Simulation summary

Hf4IrPt3 [Pmm2] by DFT (r2SCAN) → Hf-5d N(EF) per eV per Hf atom 0.80, Ir-5d N(EF) per eV per Ir atom 0.24, Pt-5d N(EF) per eV per Pt atom 0.12
NiCu3 [P2/m] by DFT (r2SCAN) → Ni-3d N(EF) per eV per Ni atom 0.92, Cu-3d N(EF) per eV per Cu atom 0.12
Sr2BiGeSe5 [Cmc21] by r2SCAN+rVV10 → Sr-4d N(EF) per eV per Sr atom 0.009, Bi-6s N(EF) per eV per Bi atom 0.002, Bi-6p N(EF) per eV per Bi atom 0.016, Ge-4s N(EF) per eV per Ge atom 0.11, Ge-4p N(EF) per eV per Ge atom 0.050, Se-4p N(EF) per eV per Se atom 0.037
Hf2Co3Ni [R-3m] by DFT (r2SCAN) → Hf-5d N(EF) per eV per Hf atom 0.63, Co-3d N(EF) per eV per Co atom 0.69, Ni-3d N(EF) per eV per Ni atom 0.35
Ba2RhIrSn4 [Amm2] by DFT (r2SCAN) → Ba-5d N(EF) per eV per Ba atom 0.36, Rh-4d N(EF) per eV per Rh atom 0.47, Ir-5d N(EF) per eV per Ir atom 0.50, Sn-5s N(EF) per eV per Sn atom 0.041, Sn-5p N(EF) per eV per Sn atom 0.35
CoIr7 [Fm-3m] by DFT (r2SCAN) → Co-3d N(EF) per eV per Co atom 0.93, Ir-5d N(EF) per eV per Ir atom 0.68
La2Pd6Ge [C2/m] by DFT (r2SCAN) → La-5d N(EF) per eV per La atom 0.55, La-4f N(EF) per eV per La atom 0.073, Pd-4d N(EF) per eV per Pd atom 0.29, Ge-4s N(EF) per eV per Ge atom 0.080, Ge-4p N(EF) per eV per Ge atom 0.90
Ni4PtSe8 [C2/m] by DFT (r2SCAN) → Ni-3d N(EF) per eV per Ni atom 0.64, Pt-5d N(EF) per eV per Pt atom 0.40, Se-4p N(EF) per eV per Se atom 0.48
Ca2RhCu3Ga4 [P-4m2] by DFT (r2SCAN) → Ca-3d N(EF) per eV per Ca atom 0.37, Rh-4d N(EF) per eV per Rh atom 0.51, Cu-3d N(EF) per eV per Cu atom 0.11, Ga-4s N(EF) per eV per Ga atom 0.035, Ga-4p N(EF) per eV per Ga atom 0.46
LaZrIn2 [Pmmm] by DFT (r2SCAN) → La-5d N(EF) per eV per La atom 0.61, La-4f N(EF) per eV per La atom 0.12, Zr-4d N(EF) per eV per Zr atom 0.87, In-5s N(EF) per eV per In atom 0.042, In-5p N(EF) per eV per In atom 0.27
SrPd2As2 [I4/mmm] by DFT (r2SCAN) → Sr-4d N(EF) per eV per Sr atom 0.22, Pd-4d N(EF) per eV per Pd atom 0.28, As-4s N(EF) per eV per As atom 0.043, As-4p N(EF) per eV per As atom 0.45
ScPd8Cu2 [C2/m] by DFT (r2SCAN) → Sc-3d N(EF) per eV per Sc atom 0.17, Pd-4d N(EF) per eV per Pd atom 0.65, Cu-3d N(EF) per eV per Cu atom 0.19
Pd2AuAl2 [Cmc21] by DFT (r2SCAN) → Pd-4d N(EF) per eV per Pd atom 0.20, Au-5d N(EF) per eV per Au atom 0.092, Al-3p N(EF) per eV per Al atom 0.36
Ba3Pd3Zn [C2/m] by DFT (r2SCAN) → Ba-5d N(EF) per eV per Ba atom 0.41, Pd-4d N(EF) per eV per Pd atom 0.080, Zn-3d N(EF) per eV per Zn atom 0.004
Y6In5Ga [Cmmm] by DFT (r2SCAN) → Y-4d N(EF) per eV per Y atom 0.64, In-5s N(EF) per eV per In atom 0.052, In-5p N(EF) per eV per In atom 0.20, Ga-4s N(EF) per eV per Ga atom 0.068, Ga-4p N(EF) per eV per Ga atom 0.22
Cu4GaAl [C2/m] by DFT (r2SCAN) → Cu-3d N(EF) per eV per Cu atom 0.067, Ga-4s N(EF) per eV per Ga atom 0.060, Ga-4p N(EF) per eV per Ga atom 0.28, Al-3p N(EF) per eV per Al atom 0.28
YSn4 [Imma] by DFT (r2SCAN) → Y-4d N(EF) per eV per Y atom 0.42, Sn-5s N(EF) per eV per Sn atom 0.069, Sn-5p N(EF) per eV per Sn atom 0.31
RuRh3Pt4 [C2/m] by DFT (r2SCAN) → Ru-4d N(EF) per eV per Ru atom 1.65, Rh-4d N(EF) per eV per Rh atom 1.54, Pt-5d N(EF) per eV per Pt atom 1.25
HfTi2Mn9 [C2/m] by DFT (r2SCAN) → Hf-5d N(EF) per eV per Hf atom 0.50, Ti-3d N(EF) per eV per Ti atom 0.69, Mn-3d N(EF) per eV per Mn atom 0.44
LaMn6Sn4Ge2 [P6/mmm] by DFT (r2SCAN) → Ge-4p N(EF) per eV per Ge atom 0.29
Ba3CaAg4 [P4/mmm] by DFT (r2SCAN) → Ba-5d N(EF) per eV per Ba atom 1.21, Ca-3d N(EF) per eV per Ca atom 0.50, Ag-4d N(EF) per eV per Ag atom 0.034
Ti3Ru2Au [P4/mmm] by DFT (r2SCAN) → Ti-3d N(EF) per eV per Ti atom 0.98, Ru-4d N(EF) per eV per Ru atom 0.23, Au-5d N(EF) per eV per Au atom 0.18
CaLaNi2As2 [P-3m1] by DFT (r2SCAN) → Ca-3d N(EF) per eV per Ca atom 0.096, La-5d N(EF) per eV per La atom 0.18, La-4f N(EF) per eV per La atom 0.043, Ni-3d N(EF) per eV per Ni atom 0.41, As-4s N(EF) per eV per As atom 0.009, As-4p N(EF) per eV per As atom 0.22
CaScSi2 [Amm2] by DFT (r2SCAN) → Ca-3d N(EF) per eV per Ca atom 0.46, Sc-3d N(EF) per eV per Sc atom 1.09, Si-3p N(EF) per eV per Si atom 0.23
CuTi5S10 [P-1] by DFT (r2SCAN) → Cu-3d N(EF) per eV per Cu atom 0.14, Ti-3d N(EF) per eV per Ti atom 0.89, S-3p N(EF) per eV per S atom 0.095
La2Rh3AgSn4 [P-4m2] by DFT (r2SCAN) → La-5d N(EF) per eV per La atom 0.86, La-4f N(EF) per eV per La atom 0.097, Rh-4d N(EF) per eV per Rh atom 0.69, Ag-4d N(EF) per eV per Ag atom 0.092, Sn-5s N(EF) per eV per Sn atom 0.042, Sn-5p N(EF) per eV per Sn atom 0.50
Ti2Mn4Ge3C3 [C2/c] by DFT (r2SCAN) → Ti-3d N(EF) per eV per Ti atom 0.45, Mn-3d N(EF) per eV per Mn atom 0.39, Ge-4s N(EF) per eV per Ge atom 0.030, Ge-4p N(EF) per eV per Ge atom 0.14, C-2p N(EF) per eV per C atom 0.072
Cu4SiP10 [R3m] by DFT (r2SCAN) → Cu-3d N(EF) per eV per Cu atom 0.032, Si-3p N(EF) per eV per Si atom 0.020, P-3p N(EF) per eV per P atom 0.030
ScHf6Zr [Amm2] by DFT (r2SCAN) → Sc-3d N(EF) per eV per Sc atom 0.39, Hf-5d N(EF) per eV per Hf atom 0.54, Zr-4d N(EF) per eV per Zr atom 0.61
Ca2Cu6Ge5 [I4/mmm] by DFT (r2SCAN) → Ca-3d N(EF) per eV per Ca atom 0.25, Cu-3d N(EF) per eV per Cu atom 0.14, Ge-4s N(EF) per eV per Ge atom 0.037, Ge-4p N(EF) per eV per Ge atom 0.45
Hf6RuAl2 [P-62m] by DFT (r2SCAN) → Hf-5d N(EF) per eV per Hf atom 1.01, Ru-4d N(EF) per eV per Ru atom 0.43, Al-3p N(EF) per eV per Al atom 0.30
Ti5Ta2Nb4 [C2/m] by DFT (r2SCAN) → Ti-3d N(EF) per eV per Ti atom 1.40, Ta-5d N(EF) per eV per Ta atom 1.02, Nb-4d N(EF) per eV per Nb atom 1.13